Simulation summary

DFT (PBEsol) predicts that c-boron nitride has a unit-cell volume (8 atoms) of 46.96 Å³ and a volume per atom of 5.870 Å³.
hybrid DFT (HSE06) predicts that rhombohedral HfNa2O6W (R-3, No. 148) has a unit cell volume (hexagonal axes, 30 atoms) of 359.7 Å³.
DFT (PBEsol) gives rhombohedral B2Cs2O6Zr (R-3m, No. 166) (remark: doubtful: it relaxed to a cell whose proportions differ from the given one's by over 8%) a unit cell volume (hexagonal axes) of 512.9 Å³, a number of formula units Z of 3 and a volume per atom of 15.54 Å³.
DFT (r2SCAN) gives cubic AuInNiY (F-43m, No. 216) a volume of the unit cell of 304.8 Å³, a number of formula units Z of 4 and a volume per atom of 19.05 Å³.